Crystal; Symmetry; Functional; Calculated band gap [eV]
Mg-Ti-Pd compound Mg2TiPd8; C2/m; r²SCAN; 0.0
silver iron fluoride Ag2FeF5; Immm; HSE06; 3.4
strontium germanide SrGe2; P63mc; HSE06; 0.0
Ca-Ti-Ta-Ir compound CaTiTaIr2; I-4m2; r²SCAN; 0.0